Tl2CN2 (P-1) by r2SCAN+rVV10 → exfoliation energy 21.7 meV/Å², exfoliation energy 77 meV/atom, layer ionisation energy 4.79 eV, layer electron affinity 2.50 eV
SrMo₂O₂(P₂O₇)₂ (001) surface (P2₁/c), top layer O, then O, P and O by r2SCAN+U → outer atoms move out from slab middle (O) 0.21 Å
Sr₅InGa₂ (I4/mcm) by r²SCAN → field gradient Vzz (Ga) -7.73 ×10²¹ V/m², field gradient's asymmetry (Ga) 0.02, quadrupole coupling size (Ga) 32.0 MHz, highest NQR line (Ga) 16.0 MHz
CoRh2Ga3 (P4/mmm) by r²SCAN → mean Bader basin volume (Co) 12.2 Å³, mean Bader basin volume (Rh) 16.2 Å³, mean Bader basin volume (Ga) 11.1 Å³
Ni₃Ge/AlGaN₂(10-10) interface by r²SCAN → interface energy 2.09 J/m²
KCdSb (P4/nmm) by r2SCAN+rVV10 → field gradient Vzz (K) 0.40 ×10²¹ V/m², field gradient's asymmetry (K) 0.00, quadrupole coupling size (K) 0.586 MHz, highest NQR line (K) 0.293 MHz, field gradient Vzz (Cd) -2.00 ×10²¹ V/m², field gradient's asymmetry (Cd) 0.00
MgRuAl₁₁ (C2/m) by r²SCAN → field gradient Vzz (Mg) -0.61 ×10²¹ V/m², field gradient's asymmetry (Mg) 0.45, quadrupole coupling size (Mg) 2.94 MHz, highest NQR line (Mg) 0.852 MHz, field gradient Vzz (Ru) 0.96 ×10²¹ V/m², field gradient's asymmetry (Ru) 0.34
Al2.5Rh1.5C3 (R-3m), random alloy by r²SCAN (remark: The cell didn't keep the structure that is given, since its atoms moved up to 0.9 Å from their sites, so its values are those of a distorted form) → volume 12 Å³/atom
LiMoF₄ (P2₁/c) by r2SCAN+U → nearest neighbours (Li–F) 2.01 Å, nearest neighbours (Mo–F) 2.03 Å
CoTiO₃ (R3c) by r2SCAN+U → net magnetic moment 0.0 μB/atom
Sr₅Zn₅Ga₂ (C2/m) by r²SCAN → states at the Fermi level per eV per atom of its element (Sr 4d) 0.78, states at the Fermi level per eV per atom of its element (Zn 3d) 0.008, states at the Fermi level per eV per atom of its element (Ga 4s) 0.020, states at the Fermi level per eV per atom of its element (Ga 4p) 1.04
TiAsTe₄ (C2/m) by r2SCAN+rVV10 → electrons per atom (filled shells, Te 5s) 1.9, band centre from the Fermi level (filled shells, Te 5s) -10.84 eV, electrons per atom (filled shells, Te 5p) 4.2, band centre from the Fermi level (filled shells, Te 5p) -2.46 eV
Ti4PdZn5 (P4/mmm) by r²SCAN → shear modulus 45.6 GPa, Young's modulus 122 GPa, Poisson ratio 0.34, density 6.88 g/cm³, hydrostatic bulk modulus 124 GPa, universal anisotropy index 8.8
Cd5SeS4 (R3m), Se on S's site, site 3a at 0 0 0.25, in the growth that favours it most by r2SCAN+rVV10 with HSE06 band edges → formation energy with Fermi level in mid gap 0.03 eV
NbFeAl₂ (P4/mmm) by r²SCAN → elastic constant (C11) 284 GPa, elastic constant (C12) 72.2 GPa, elastic constant (C13) 97.3 GPa, elastic constant (C33) 226 GPa, elastic constant (C44) 121 GPa, elastic constant (C66) 89.5 GPa
HfSnSe₄ (C2/m) by r2SCAN+D3(BJ) → lowest optical phonon at the zone centre (negative if imaginary) 38.44 cm⁻¹